First-principles data

According to DFT (PBEsol), ceria (CeO2) (Fm-3m) (+2% uniaxial strain along [111], other dimensions held) has a strain energy per atom of 3.703 meV per atom and a uniaxial stress (tension positive) of 4.992 GPa.
According to DFT-LDA, B3 AlAs (+3% [110] uniaxial strain, lateral dimensions fixed) has a strain energy per atom of 8.310 meV per atom and a uniaxial stress (tension positive) of 3.888 GPa.
At the LCBOP (force field) level, diamond (C) (-1.6% (001) biaxial strain) shows a strain energy per atom of 10.69 meV per atom and an average in-plane stress (tensile positive) of -19.14 GPa.
At the PET-OMAD-S (machine-learned potential) level, Al8P4Sb3As (#160) (-3% (0001) biaxial strain) shows a strain energy per atom of 18.79 meV per atom and an average in-plane stress (tensile positive) of -4.324 GPa.
According to r2SCAN meta-GGA, Nb2O5 (#55) ([010] axis strained uniaxially by +0.5%) has a strain energy per atom of 0.009 meV per atom and a uniaxial stress (tension positive) of 0.060 GPa.
According to Stillinger-Weber (force field), Hg4Zn4S7Se (#156) ([0001] axis strained uniaxially by -1.5%) has a strain energy per atom of 1.485 meV per atom and a uniaxial stress (tension positive) of -1.369 GPa.
At the r2SCAN meta-GGA level, La2YAl3O9 (#123) ((001) plane strained biaxially by +1.5%, remaining dimensions unchanged) shows a strain energy per atom of 7.277 meV per atom and an average in-plane stress (tensile positive) of 7.069 GPa.
According to DFT (PBEsol), rock-salt LiF ([001] axis strained uniaxially by +0.5%) has a strain energy per atom of 0.058 meV per atom.
At the GFN1-xTB (tight binding) level, wurtzite GaAs (#186) ((0001) plane strained biaxially by +2.4%, remaining dimensions unchanged) shows a strain energy per atom of 11.15 meV per atom and an average in-plane stress (tensile positive) of 2.920 GPa.
According to DFT-LDA, zinc-blende InP (F-43m) (-0.5% biaxial strain in the (001) plane) has a strain energy per atom of 0.372 meV per atom and an average in-plane stress (tensile positive) of -0.478 GPa.
According to MACE-MPA-0 (machine-learned potential), alpha-GeTe (R3m) (-2% biaxial strain in the (0001) plane) has a strain energy per atom of 4.713 meV per atom and an average in-plane stress (tensile positive) of -1.291 GPa.
According to WC, Mg2Si (#225) ([111] axis strained uniaxially by +0.8%) has a strain energy per atom of 0.444 meV per atom and a uniaxial stress (tension positive) of 0.848 GPa.